With r2SCAN+rVV10 with HSE06 band edges, we obtain for Te vacancy in CdZn2Te3 (space group Cc) (site 4a at 0.13 0.26 0.87) (remark: further charges may be stable) a zero phonon line (hole capture at charge +1) of 1.16 eV, a relaxation energy (hole capture at charge +1) of 0.96 eV, a mean phonon energy (hole capture at charge +1) of 9 meV, a lower bound on the Huang Rhys factor (hole capture at charge +1) of 111.4 and a classical barrier to nonradiative capture (hole capture at charge +1) of 0.01 eV.
With r2SCAN+rVV10 with HSE06 band edges, we obtain for the Zr_La defect in KLaS₂ (space group R3̄m) (remark: further charges may be stable) a zero phonon line (hole capture at charge 0) of 2.73 eV, a relaxation energy (hole capture at charge 0) of 0.43 eV, a mean phonon energy (hole capture at charge 0) of 32 meV, a lower bound on the Huang Rhys factor (hole capture at charge 0) of 13.5, a classical barrier to nonradiative capture (hole capture at charge 0) of 3.05 eV and an emission peak if radiative (hole capture at charge 0) of 2.30 eV.
Calculations on interstitial H in BaTe3 (space group P-421m) with r2SCAN+rVV10 with HSE06 band edges (remark: further charges may be stable) yield a zero phonon line (hole capture at charge -1) of 0.87 eV, a relaxation energy (hole capture at charge -1) of 0.25 eV, a mean phonon energy (hole capture at charge -1) of 33 meV, a classical barrier to nonradiative capture (hole capture at charge -1) of 0.39 eV, an emission peak if radiative (hole capture at charge -1) of 0.62 eV and an emission width at 300 K (hole capture at charge -1) of 0.28 eV.
Calculations on the Al_Hf defect in Ba₄Hf₃O₁₀ (space group I4/mmm) (site 4e at 0 0 0.14) with r2SCAN with HSE06 band edges yield a zero phonon line (electron capture at charge 0) of 4.03 eV, a relaxation energy (electron capture at charge 0) of 1.02 eV, a mean phonon energy (electron capture at charge 0) of 53 meV, a lower bound on the Huang Rhys factor (electron capture at charge 0) of 19.4, a classical barrier to nonradiative capture (electron capture at charge 0) of 2.21 eV and an emission peak if radiative (electron capture at charge 0) of 3.01 eV.
With DD-RSH-CAM, we obtain for As on Ga's site in zinc-blende GaAs (space group F-43m) a zero phonon line (hole capture at charge 0) of 0.91 eV, a relaxation energy (hole capture at charge 0) of 0.19 eV, a mean phonon energy (hole capture at charge 0) of 26 meV, a lower bound on the Huang Rhys factor (hole capture at charge 0) of 7.4, a classical barrier to nonradiative capture (hole capture at charge 0) of 0.69 eV and an emission peak if radiative (hole capture at charge 0) of 0.72 eV.
With r2SCAN with HSE06 band edges, we obtain for the Va_O defect in CuMgVO₄ (space group Cmcm) (site 8g at 0.25 0.02 0.25) (remark: further charges may be stable) a zero phonon line (hole capture at charge 0) of 1.41 eV, a relaxation energy (hole capture at charge 0) of 0.74 eV, a mean phonon energy (hole capture at charge 0) of 24 meV, a lower bound on the Huang Rhys factor (hole capture at charge 0) of 31.2, a classical barrier to nonradiative capture (hole capture at charge 0) of 0.16 eV and an emission peak if radiative (hole capture at charge 0) of 0.68 eV.
Calculations on the Va_Al defect in BaAl₄O₇ (space group Pmn2₁) (site 4b at 0.25 0.18 0.47) with r2SCAN with HSE06 band edges (remark: further charges may be stable) yield a zero phonon line (electron capture at charge -1) of 3.04 eV and a classical barrier to nonradiative capture (electron capture at charge -1) of 0.03 eV.
Calculations on Mg on Ti's site in Mg4TiN4 (space group P-1) with r2SCAN with HSE06 band edges (remark: further charges may be stable) yield a zero phonon line (hole capture at charge -2) of 1.69 eV, a relaxation energy (hole capture at charge -2) of 0.56 eV, a mean phonon energy (hole capture at charge -2) of 49 meV, a lower bound on the Huang Rhys factor (hole capture at charge -2) of 11.5, a classical barrier to nonradiative capture (hole capture at charge -2) of 0.57 eV and an emission peak if radiative (hole capture at charge -2) of 1.13 eV.
Calculations on interstitial Fe in tetragonal PbTiO3 (space group P4mm) with r2SCAN with HSE06 band edges (remark: further charges may be stable) yield a zero phonon line (electron capture at charge +3) of 1.68 eV, a relaxation energy (electron capture at charge +3) of 0.63 eV, a mean phonon energy (electron capture at charge +3) of 64 meV, a lower bound on the Huang Rhys factor (electron capture at charge +3) of 9.9, a classical barrier to nonradiative capture (electron capture at charge +3) of 0.43 eV and an emission peak if radiative (electron capture at charge +3) of 1.04 eV.
Calculations on the Va_N defect in Hf₃O₃N₂ (space group Cm) (site 2a at 0.16 0 0.51) with r2SCAN with HSE06 band edges (remark: further charges may be stable) yield a zero phonon line (electron capture at charge +2) of 2.31 eV, a relaxation energy (electron capture at charge +2) of 0.68 eV, a mean phonon energy (electron capture at charge +2) of 56 meV, a lower bound on the Huang Rhys factor (electron capture at charge +2) of 12.2, a classical barrier to nonradiative capture (electron capture at charge +2) of 0.97 eV and an emission peak if radiative (electron capture at charge +2) of 1.62 eV.
Calculations on the Mo_Si defect in beta-SiC with r2SCAN with HSE06 band edges yield a zero phonon line (electron capture at charge +2) of 1.34 eV, a relaxation energy (electron capture at charge +2) of 0.33 eV, a mean phonon energy (electron capture at charge +2) of 96 meV, a lower bound on the Huang Rhys factor (electron capture at charge +2) of 3.4, a classical barrier to nonradiative capture (electron capture at charge +2) of 0.78 eV and an emission peak if radiative (electron capture at charge +2) of 1.01 eV.
With r2SCAN with HSE06 band edges, we obtain for the Cl_O defect in CaZn(CO₃)₂ (space group R3̄) a zero phonon line (hole capture at charge 0) of 3.99 eV, a relaxation energy (hole capture at charge 0) of 2.52 eV, a mean phonon energy (hole capture at charge 0) of 73 meV, a lower bound on the Huang Rhys factor (hole capture at charge 0) of 34.7, a classical barrier to nonradiative capture (hole capture at charge 0) of 0.21 eV and an emission peak if radiative (hole capture at charge 0) of 1.47 eV.
With r2SCAN+rVV10 with HSE06 band edges, we obtain for the W_Ta defect in Tl₃Cu₃Ta₂S₈ (space group C2) a zero phonon line (hole capture at charge 0) of 1.69 eV, a relaxation energy (hole capture at charge 0) of 0.35 eV, a mean phonon energy (hole capture at charge 0) of 31 meV, a classical barrier to nonradiative capture (hole capture at charge 0) of 1.25 eV, an emission peak if radiative (hole capture at charge 0) of 1.33 eV and an emission width at 300 K (hole capture at charge 0) of 0.34 eV.
Calculations on Ta on Zr's site in HfZrO4 (space group Cmmm) with HSE06 yield a zero phonon line (hole capture at charge 0) of 4.42 eV, a relaxation energy (hole capture at charge 0) of 1.17 eV, a mean phonon energy (hole capture at charge 0) of 81 meV, a lower bound on the Huang Rhys factor (hole capture at charge 0) of 14.4, a classical barrier to nonradiative capture (hole capture at charge 0) of 2.25 eV and an emission peak if radiative (hole capture at charge 0) of 3.24 eV.
With r2SCAN with HSE06 band edges, we obtain for the Al_Si defect in SrSi₇N₁₀ (space group Pc) (site 2a at 0.1 0.38 0.36) (remark: further charges may be stable) a zero phonon line (electron capture at charge 0) of 4.03 eV, a relaxation energy (electron capture at charge 0) of 1.02 eV, a mean phonon energy (electron capture at charge 0) of 72 meV, a classical barrier to nonradiative capture (electron capture at charge 0) of 2.21 eV, an emission peak if radiative (electron capture at charge 0) of 3.01 eV and an emission width at 300 K (electron capture at charge 0) of 0.68 eV.
Calculations on Ba on Ag's site in BaAg2MgV2O8 (space group P-3) with r2SCAN with HSE06 band edges (remark: further charges may be stable) yield a zero phonon line (hole capture at charge 0) of 3.54 eV, a relaxation energy (hole capture at charge 0) of 0.89 eV, a mean phonon energy (hole capture at charge 0) of 73 meV, a lower bound on the Huang Rhys factor (hole capture at charge 0) of 12.2, a classical barrier to nonradiative capture (hole capture at charge 0) of 1.96 eV and an emission peak if radiative (hole capture at charge 0) of 2.64 eV.
Calculations on the Va_S defect in CuInSiS₄ (space group I4̄) with r2SCAN with HSE06 band edges yield a zero phonon line (hole capture at charge -1) of 2.48 eV, a relaxation energy (hole capture at charge -1) of 0.46 eV, a mean phonon energy (hole capture at charge -1) of 27 meV, a lower bound on the Huang Rhys factor (hole capture at charge -1) of 17.1, a classical barrier to nonradiative capture (hole capture at charge -1) of 2.24 eV and an emission peak if radiative (hole capture at charge -1) of 2.02 eV.
Calculations on the In_C defect in C (space group Fd3̄m) with HSE06 yield a zero phonon line (electron capture at charge 0) of 3.68 eV and a mean phonon energy (electron capture at charge 0) of 136 meV.
With r2SCAN with HSE06 band edges, we obtain for the Va_O defect in α-Bi₂Ti₄O₁₁ (site 8f at 0.18 0.26 0.72) (remark: further charges may be stable) a zero phonon line (hole capture at charge 0) of 2.32 eV, a relaxation energy (hole capture at charge 0) of 1.16 eV, a mean phonon energy (hole capture at charge 0) of 35 meV, a classical barrier to nonradiative capture (hole capture at charge 0) of 0.29 eV, an emission peak if radiative (hole capture at charge 0) of 1.16 eV and an emission width at 300 K (hole capture at charge 0) of 0.62 eV.
Calculations on Sn vacancy in Cu2ZnSnSeS3 (space group P1) with r2SCAN with HSE06 band edges (remark: further charges may be stable) yield a zero phonon line (hole capture at charge 0) of 0.65 eV, a relaxation energy (hole capture at charge 0) of 0.17 eV, a mean phonon energy (hole capture at charge 0) of 17 meV, a lower bound on the Huang Rhys factor (hole capture at charge 0) of 10.0, a classical barrier to nonradiative capture (hole capture at charge 0) of 0.34 eV and an emission peak if radiative (hole capture at charge 0) of 0.48 eV.
Calculations on Li on Sr's site in SrZrO3 (space group Pnma) with r2SCAN with HSE06 band edges yield a zero phonon line (electron capture at charge 0) of 4.46 eV, a relaxation energy (electron capture at charge 0) of 1.19 eV, a mean phonon energy (electron capture at charge 0) of 53 meV, a lower bound on the Huang Rhys factor (electron capture at charge 0) of 22.7, a classical barrier to nonradiative capture (electron capture at charge 0) of 2.25 eV and an emission peak if radiative (electron capture at charge 0) of 3.27 eV.
With r2SCAN+rVV10 with HSE06 band edges, we obtain for the As_S defect in AlPS₄ (space group P4̄2c) a zero phonon line (hole capture at charge -1) of 2.13 eV, a relaxation energy (hole capture at charge -1) of 0.36 eV, a mean phonon energy (hole capture at charge -1) of 48 meV, a lower bound on the Huang Rhys factor (hole capture at charge -1) of 7.6, a classical barrier to nonradiative capture (hole capture at charge -1) of 2.14 eV and an emission peak if radiative (hole capture at charge -1) of 1.77 eV.
With r2SCAN with HSE06 band edges, we obtain for the F_O defect in HfTiO₄ (space group P2/c) (site 4g at 0.24 0.08 0.59) (remark: further charges may be stable) a zero phonon line (hole capture at charge 0) of 3.86 eV, a relaxation energy (hole capture at charge 0) of 0.83 eV, a mean phonon energy (hole capture at charge 0) of 74 meV, a lower bound on the Huang Rhys factor (hole capture at charge 0) of 11.3, a classical barrier to nonradiative capture (hole capture at charge 0) of 2.76 eV and an emission peak if radiative (hole capture at charge 0) of 3.03 eV.
Calculations on the Se_Zn defect in HgZnSe₂ (space group I4̄2d) with r2SCAN+rVV10 with HSE06 band edges (remark: further charges may be stable) yield a zero phonon line (electron capture at charge +1) of 0.58 eV, a relaxation energy (electron capture at charge +1) of 0.43 eV, a mean phonon energy (electron capture at charge +1) of 18 meV, a lower bound on the Huang Rhys factor (electron capture at charge +1) of 24.0 and a classical barrier to nonradiative capture (electron capture at charge +1) of 0.01 eV.